Simulation summary

Within r2SCAN+rVV10, TlInSeS (P63/mmc) is found to have a volume of the conventional unit cell (Z = 4) of 402.9 Å³.
BaAl2ZrO6 (P4/mmm) was studied in MACE-MPA-0+D3(BJ) (machine-learned potential), where its conventional cell volume (Z = 1) equals 106.4 Å³.